Simulation summary

Ru2CuAl5 in Pmm2
functional: PBE
conventional cell volume (Z = 1): 113.1 Å³

KLi2F3 in I4/mmm, tetragonal
functional: r2SCAN
unit cell volume (12 atoms): 136.2 Å³

ScRh3B in P63/mmc, hexagonal
functional: r2SCAN
unit cell volume (30 atoms): 408.9 Å³

ZrTiWSi6 in P2
functional: optB88-vdW
unit cell volume: 134.8 Å³
number of formula units Z: 1